Computed values

Q: What does r2SCAN shifted to the HSE06 gap give for Co2Ge3Se3 in R-3, No. 148?
A: The computed absorption onset relative to the band gap is 0.20 eV, the photon energy hν at the 10 per micron onset of direct absorption is 2.17 eV, the direct contribution to the absorption coefficient at 589 nm is 7.9 per μm and the ideal solar cell efficiency for a 0.5 μm thick absorber with direct absorption only is 26.4 %.

Q: What does r2SCAN shifted to the HSE06 gap with spin–orbit coupling give for SnInAgTe4 in I-4, No. 82?
A: The computed absorption onset relative to the band gap is 0.12 eV, the photon energy hν at the 10 per micron onset of direct absorption is 1.78 eV, the direct contribution to the absorption coefficient at 589 nm is 27 per μm and the ideal solar cell efficiency for a 0.5 μm thick absorber with direct absorption only is 28.9 %.

Task: estimate the r2SCAN+U+rVV10 shifted to the HSE06 gap result for FeNaI4 in I-4, No. 82.
Answer: computed absorption onset relative to the band gap 0.00 eV, photon energy hν at the 10 per micron onset of direct absorption 2.47 eV, direct contribution to the absorption coefficient at 589 nm 0.00 per μm and ideal solar cell efficiency for a 0.5 μm thick absorber with direct absorption only 14.0 %

Q: What does r2SCAN shifted to the HSE06 gap with spin–orbit coupling give for PoSeS in P21/m?
A: The computed absorption onset relative to the band gap is 0.31 eV, the photon energy hν at the 10 per micron onset of direct absorption is 1.15 eV, the direct contribution to the absorption coefficient at 589 nm is 50 per μm and the ideal solar cell efficiency for a 0.5 μm thick absorber with direct absorption only is 7.1 %.

Q: What does r2SCAN shifted to the HSE06 gap with spin–orbit coupling give for ordered ZnTe0.25Se0.75 in R3m, No. 160?
A: The computed absorption onset relative to the band gap is 0.74 eV, the photon energy hν at the 10 per micron onset of direct absorption is 3.60 eV, the direct contribution to the absorption coefficient at 589 nm is 1.9 per μm and the ideal solar cell efficiency for a 0.5 μm thick absorber with direct absorption only is 16.3 %.

Task: estimate the r2SCAN+U+rVV10 shifted to the HSE06 gap result for MnBaNa2Cl8 in P2/m, No. 10.
Answer: computed absorption onset relative to the band gap 0.01 eV, photon energy hν at the 10 per micron onset of direct absorption 2.20 eV, direct contribution to the absorption coefficient at 589 nm 4.9 per μm and ideal solar cell efficiency for a 0.5 μm thick absorber with direct absorption only 29.2 %

Task: estimate the r2SCAN shifted to the HSE06 gap result for VNa6F12 in P-1, No. 2.
Answer: computed absorption onset relative to the band gap 0.01 eV, photon energy hν at the 10 per micron onset of direct absorption 2.63 eV, direct contribution to the absorption coefficient at 589 nm 0.00 per μm and ideal solar cell efficiency for a 0.5 μm thick absorber with direct absorption only 11.1 %

Q: What does r2SCAN+rVV10 shifted to the HSE06 gap give for ScTm3Na4Te8 in R-3m, No. 166 (remark: 4f levels left out)?
A: The computed absorption onset relative to the band gap is 0.42 eV, the photon energy hν at the 10 per micron onset of direct absorption is 2.75 eV, the direct contribution to the absorption coefficient at 589 nm is 0.89 per μm and the ideal solar cell efficiency for a 0.5 μm thick absorber with direct absorption only is 16.7 %.

Task: estimate the r2SCAN+rVV10 shifted to the HSE06 gap result for AlAgRb2Sb2 in Ibam, No. 72.
Answer: computed absorption onset relative to the band gap 0.83 eV, photon energy hν at the 10 per micron onset of direct absorption 1.99 eV, direct contribution to the absorption coefficient at 589 nm 10 per μm and ideal solar cell efficiency for a 0.5 μm thick absorber with direct absorption only 13.2 %

Q: What does r2SCAN+rVV10 shifted to the HSE06 gap give for ordered Ba0.5Ca0.5As in P-6m2, No. 187?
A: The computed absorption onset relative to the band gap is 1.00 eV, the photon energy hν at the 10 per micron onset of direct absorption is 2.17 eV, the direct contribution to the absorption coefficient at 589 nm is 3.1 per μm and the ideal solar cell efficiency for a 0.5 μm thick absorber with direct absorption only is 7.1 %.

Q: What does r2SCAN+rVV10 shifted to the HSE06 gap give for CuCsTe in C2/m, No. 12?
A: The computed absorption onset relative to the band gap is 0.61 eV, the photon energy hν at the 10 per micron onset of direct absorption is 2.79 eV, the direct contribution to the absorption coefficient at 589 nm is 0.81 per μm and the ideal solar cell efficiency for a 0.5 μm thick absorber with direct absorption only is 18.9 %.

Q: What does r2SCAN+rVV10 shifted to the HSE06 gap give for CuKBr2F in P2_1/m, No. 11?
A: The computed absorption onset relative to the band gap is 0.03 eV, the photon energy hν at the 10 per micron onset of direct absorption is 2.52 eV, the direct contribution to the absorption coefficient at 589 nm is 0.00 per μm and the ideal solar cell efficiency for a 0.5 μm thick absorber with direct absorption only is 17.9 %.

Task: estimate the r2SCAN shifted to the HSE06 gap with spin–orbit coupling result for InOAt in Pmmn, No. 59.
Answer: computed absorption onset relative to the band gap 0.21 eV, photon energy hν at the 10 per micron onset of direct absorption 2.23 eV, direct contribution to the absorption coefficient at 589 nm 8.0 per μm and ideal solar cell efficiency for a 0.5 μm thick absorber with direct absorption only 14.7 %

Task: estimate the r2SCAN+rVV10 shifted to the HSE06 gap result for KInSbH in R3m.
Answer: computed absorption onset relative to the band gap 0.03 eV, photon energy hν at the 10 per micron onset of direct absorption 1.98 eV, direct contribution to the absorption coefficient at 589 nm 11 per μm and ideal solar cell efficiency for a 0.5 μm thick absorber with direct absorption only 30.3 %

Task: estimate the r2SCAN+rVV10 shifted to the HSE06 gap result for URb2S4 in I4/mmm, No. 139.
Answer: computed absorption onset relative to the band gap 0.12 eV, photon energy hν at the 10 per micron onset of direct absorption 1.59 eV and ideal solar cell efficiency for a 0.5 μm thick absorber with direct absorption only 29.1 %

Task: estimate the r2SCAN shifted to the HSE06 gap result for PuZnBaO5 in C2/c, No. 15.
Answer: computed absorption onset relative to the band gap 0.00 eV, photon energy hν at the 10 per micron onset of direct absorption 2.55 eV, direct contribution to the absorption coefficient at 589 nm 0.00 per μm and ideal solar cell efficiency for a 0.5 μm thick absorber with direct absorption only 11.4 %